Simulation summary

1. CoPt4CuAl2 (Amm2, No. 38): DFT (r2SCAN) total spin moment 2.29 μB per formula unit
2. NaV3O8 (P21/m, No. 11): r2SCAN+rVV10 net magnetic moment 0.00 μB per formula unit
3. MgSn (Fm-3m, No. 225): DFT (r2SCAN) net moment 0.00 μB/formula unit
4. corundum-type Ti2O3 (R-3c, No. 167): hybrid DFT (HSE06) total spin moment 0.00 μB per formula unit
5. Ta2BeB2 (P4/mbm): DFT (r2SCAN) total magnetic moment per formula unit 0.00 μ_B
6. Cs18O5Te3 (P21/m, No. 11): DFT (r2SCAN) net moment 0.00 μB/formula unit
7. Cs2IrF6 (P-3m1, No. 164): PBEsol+SOC (remark: doubtful) total magnetic moment per formula unit 0.30 μB
8. hexagonal FeGe: hybrid DFT (HSE06) (remark: other calculations of this phase find no net moment) total spin moment per formula unit 2.7 μB
9. Cs2CuMnBr6 (P4/nmm, No. 129): r2SCAN+U+rVV10 magnetic moment 4.0 μB per formula unit
10. MoCo5 (Cmmm, No. 65): DFT (PBEsol) (remark: another spin order may be lower) total magnetic moment 4.11 μB/formula unit
11. AgVS2 (P63/mmc, No. 194): r2SCAN+rVV10 total magnetic moment 0.00 μB/formula unit
12. KLaRe2O6 (Pmma, No. 51): DFT (r2SCAN) magnetic moment 0.00 μB per formula unit
13. Cd3AsI3 (Cm, No. 8): r2SCAN+rVV10 M_tot 0.00 μB per formula unit
14. LiPOF4 (C2/c, No. 15): hybrid DFT (HSE06) magnetic moment per formula unit 0.00 μB
15. Na2CeO3 (C2/m, No. 12): DFT (r2SCAN) net moment per formula unit 0.00 μB
16. Fe5Co6Si (Immm, No. 71): PBEsol+SOC magnetic moment per formula unit 22.43 μB
17. Cs3LiPb4 (Cmcm, No. 63): DFT (PBE) magnetic moment 0.00 μB per formula unit
18. FeVSbO6 (P42nm, No. 102): PBE+U (remark: other calculations of this phase find no net moment) total magnetic moment 4.00 μB per formula unit
19. ZrAuIn (F-43m, No. 216): DFT (r2SCAN) net moment 0.00 μB/formula unit
20. MnICl (C2/m, No. 12): r2SCAN+U net moment 0.00 μB/formula unit
21. cubic Laves phase YFe2: revPBE total magnetic moment per formula unit 3.46 μ_B
22. LaScSi (P4/nmm): DFT (PBE) net magnetic moment 1.14 μB per formula unit
23. Cr3F8 (Cmmm, No. 65): r2SCAN+U total spin moment 0.00 μB per formula unit
24. HfPtZn (Cmcm, No. 63): DFT (r2SCAN) total spin moment 0.00 μB/formula unit